Computed values

Mn2Sn2O5 [Pc]; r2SCAN+U+rVV10; total spin moment 0.00 μB per formula unit